Zr2Se3 (C2/m) / r²SCAN / conventional cell volume 465.0 Å³ / number of formula units Z 4 / volume per atom 23.25 Å³
Sb2SSe2 (C2/m) / r2SCAN+D3(BJ)-ATM+SOC / conventional cell volume 262.9 Å³ / number of formula units Z 2
ordered Ga0.5Al0.5N (P3m1) / PBE / conventional cell volume 44.78 Å³ / number of atoms in the cell 4
Ca2GeSi3 (Imm2) / r²SCAN / conventional cell volume 252.7 Å³ / number of formula units Z 2
SrGa2O4 (Cc) / MACE-MPA-0 (machine-learned potential) / conventional cell volume (Z = 4) 423.9 Å³ / volume per atom 15.14 Å³
CdSnAsSb (R3m) / OFR2 / conventional cell volume (hexagonal axes) 370.5 Å³ / number of atoms in the cell 12 / volume per atom 30.87 Å³
In2BP2As (I-4m2) / PET-OMat-S (machine-learned potential) / conventional cell volume (Z = 2) 258.5 Å³
BeCdZn2S4 (Cm) / PBEsol / conventional cell volume 305.5 Å³ / number of atoms in the cell 16
rock-salt CaO (Fm-3m) / r2SCAN+rVV10 / conventional cell volume 109.2 Å³ / number of formula units Z 4
TlPa3O8 (P-3m1) / r2SCAN+rVV10 / conventional cell volume (Z = 2) 354.7 Å³ / volume per atom 14.78 Å³
RbLiPbCl6 (P312) / HSE06 / conventional cell volume 284.0 Å³ / number of atoms in the cell 9 / volume per atom 31.56 Å³
MnFeCo2Ni4 (Pmm2) / PET-OMat-S (machine-learned potential) / conventional cell volume 88.89 Å³ / number of atoms in the cell 8 / volume per atom 11.11 Å³